DFT results

NiCo [R3̄m, #166] by r²SCAN → electrons per atom (filled shells, Co 3d) 7.7, band centre from the Fermi level (filled shells, Co 3d) -2.88 eV, electrons per atom (filled shells, Ni 3d) 8.8, band centre from the Fermi level (filled shells, Ni 3d) -2.41 eV
Magnéli phase V₉O₁₇ by r²SCAN+U → electrons per atom (filled shells, V 3d) 3.0, band centre from the valence band top (filled shells, V 3d) -3.75 eV, electrons per atom (filled shells, O 2p) 4.9, band centre from the valence band top (filled shells, O 2p) -4.63 eV
KBaI3 [Cmcm] by r²SCAN+rVV10 → electrons per atom (filled shells, K 3p) 6.0, band centre from the valence band top (filled shells, K 3p) -12.68 eV, electrons per atom (filled shells, Ba 5p) 6.0, band centre from the valence band top (filled shells, Ba 5p) -12.03 eV, electrons per atom (filled shells, I 5p) 5.7, band centre from the valence band top (filled shells, I 5p) -0.93 eV
Al₂GaPd₂ [P3̄m1, #164] by r²SCAN → electrons per atom (filled shells, Pd 4d) 9.3, band centre from the Fermi level (filled shells, Pd 4d) -4.20 eV, electrons per atom (filled shells, Ga 4s) 1.1, band centre from the Fermi level (filled shells, Ga 4s) -7.19 eV, electrons per atom (filled shells, Ga 4p) 2.1, band centre from the Fermi level (filled shells, Ga 4p) -3.99 eV
KVO₂(SO₄)·H₂O [P2₁2₁2₁, #19] by r²SCAN → electrons per atom (filled shells, S 3p) 1.2, band centre from the valence band top (filled shells, S 3p) -6.03 eV, electrons per atom (filled shells, O 2p) 4.8, band centre from the valence band top (filled shells, O 2p) -2.75 eV
BaP₃NO₁₁ [P2₁/c, #14] by r²SCAN → electrons per atom (filled shells, O 2p) 4.9, band centre from the valence band top (filled shells, O 2p) -2.93 eV
Sn₄PtBa [Cmcm, #63] by r²SCAN → electrons per atom (filled shells, Ba 5p) 5.9, band centre from the Fermi level (filled shells, Ba 5p) -14.04 eV, electrons per atom (filled shells, Pt 5d) 9.1, band centre from the Fermi level (filled shells, Pt 5d) -3.88 eV, electrons per atom (filled shells, Sn 5s) 1.6, band centre from the Fermi level (filled shells, Sn 5s) -7.15 eV
PdRhF6 [P21/c] by r²SCAN → electrons per atom (filled shells, Pd 4d) 8.0, band centre from the valence band top (filled shells, Pd 4d) -2.93 eV, electrons per atom (filled shells, Rh 4d) 6.9, band centre from the valence band top (filled shells, Rh 4d) -2.43 eV, electrons per atom (filled shells, F 2p) 5.5, band centre from the valence band top (filled shells, F 2p) -4.55 eV
HoPtGa [Pnma] by r²SCAN → electrons per atom (filled shells, Ho 5d) 2.1, band centre from the Fermi level (filled shells, Ho 5d) -2.93 eV, electrons per atom (filled shells, Pt 5d) 8.9, band centre from the Fermi level (filled shells, Pt 5d) -3.73 eV, electrons per atom (filled shells, Ga 4s) 1.2, band centre from the Fermi level (filled shells, Ga 4s) -6.88 eV
ZnV [Cmme, #67] by r²SCAN → electrons per atom (filled shells, V 3d) 4.1, band centre from the Fermi level (filled shells, V 3d) -1.58 eV, electrons per atom (filled shells, Zn 3d) 10, band centre from the Fermi level (filled shells, Zn 3d) -7.81 eV
PtRh₂Co [P4/mmm, #123] by r²SCAN → electrons per atom (filled shells, Co 3d) 7.5, band centre from the Fermi level (filled shells, Co 3d) -2.96 eV, electrons per atom (filled shells, Rh 4d) 8.3, band centre from the Fermi level (filled shells, Rh 4d) -2.90 eV, electrons per atom (filled shells, Pt 5d) 8.9, band centre from the Fermi level (filled shells, Pt 5d) -3.86 eV
ScTiCoRh [P4mm] by r²SCAN → electrons per atom (filled shells, Rh 4d) 8.4, band centre from the Fermi level (filled shells, Rh 4d) -3.28 eV
BiUVO6 [P-31c] by r²SCAN+U → electrons per atom (filled shells, Bi 6s) 1.9, band centre from the valence band top (filled shells, Bi 6s) -9.17 eV, electrons per atom (filled shells, Bi 6p) 1.2, band centre from the valence band top (filled shells, Bi 6p) -5.12 eV, electrons per atom (filled shells, U 6d) 1.7, band centre from the valence band top (filled shells, U 6d) -4.96 eV
Ag₄Mg₃Ca₂ [Cmce, #64] by r²SCAN → electrons per atom (filled shells, Ag 4d) 9.9, band centre from the Fermi level (filled shells, Ag 4d) -5.18 eV
CuFeMnGe₂ [Pmma, #51] by r²SCAN → electrons per atom (filled shells, Ge 4s) 1.5, band centre from the Fermi level (filled shells, Ge 4s) -9.35 eV, electrons per atom (filled shells, Ge 4p) 3.1, band centre from the Fermi level (filled shells, Ge 4p) -3.89 eV
beta′-europium(III) molybdate by r²SCAN → electrons per atom (filled shells, O 2p) 4.7, band centre from the valence band top (filled shells, O 2p) -1.97 eV
CdHgOSe [Pca2₁, #29] by r²SCAN → electrons per atom (filled shells, Se 4p) 5.0, band centre from the Fermi level (filled shells, Se 4p) -1.90 eV
C₂₀H₁₄Cl₆Hg₃N₄ [P1̄, #2] by r²SCAN+rVV10 → electrons per atom (filled shells, Hg 5d) 9.9, band centre from the valence band top (filled shells, Hg 5d) -5.47 eV, electrons per atom (filled shells, C 2p) 2.8, band centre from the valence band top (filled shells, C 2p) -4.75 eV, electrons per atom (filled shells, N 2p) 3.4, band centre from the valence band top (filled shells, N 2p) -4.32 eV
Al₃ZnAg₂ [P4/mmm, #123] by r²SCAN → electrons per atom (filled shells, Ag 4d) 9.7, band centre from the Fermi level (filled shells, Ag 4d) -5.83 eV, electrons per atom (filled shells, Zn 3d) 9.9, band centre from the Fermi level (filled shells, Zn 3d) -7.88 eV, electrons per atom (filled shells, Al 3p) 2.5, band centre from the Fermi level (filled shells, Al 3p) -4.15 eV
PdMoTi₂ [Fm3̄m, #225] by r²SCAN → electrons per atom (filled shells, Ti 3d) 2.8, band centre from the Fermi level (filled shells, Ti 3d) -1.96 eV, electrons per atom (filled shells, Mo 4d) 5.7, band centre from the Fermi level (filled shells, Mo 4d) -1.71 eV, electrons per atom (filled shells, Pd 4d) 9.1, band centre from the Fermi level (filled shells, Pd 4d) -4.31 eV
Ba3CaAl8 [R3m] by r²SCAN → electrons per atom (filled shells, Ba 5p) 5.9, band centre from the Fermi level (filled shells, Ba 5p) -13.52 eV, electrons per atom (filled shells, Al 3p) 2.5, band centre from the Fermi level (filled shells, Al 3p) -2.43 eV
NiBaAs [P2₁3, #198] by r²SCAN → electrons per atom (filled shells, As 4p) 4.4, band centre from the Fermi level (filled shells, As 4p) -3.25 eV
CrCuBaSe₃ [P2₁/m, #11] by r²SCAN → electrons per atom (filled shells, Se 4p) 5.0, band centre from the valence band top (filled shells, Se 4p) -3.44 eV
PtPb₂F₈ [C2/m, #12] by r²SCAN → electrons per atom (filled shells, F 2p) 5.6, band centre from the valence band top (filled shells, F 2p) -3.43 eV